Calculated properties

According to DFT (PBEsol), KSmO2 (space group No. 166) has a unit cell volume (hexagonal axes) of 198.8 Å³ and a number of atoms in the cell of 12.
At the revTPSS level, Sn3Ge2C3 (space group No. 160) shows a unit cell volume (hexagonal axes) of 427.7 Å³ and a number of formula units Z of 3.
At the vdW-DF3-opt1 level, BaCa5Ga2O2 (space group I4/mmm) shows a unit cell volume (20 atoms) of 449.9 Å³ and a volume per atom of 22.49 Å³.
At the DFT (PBEsol) level, YFe2Si2 (space group No. 139) shows a unit cell volume (Z = 2) of 144.8 Å³ and a volume per atom of 14.48 Å³.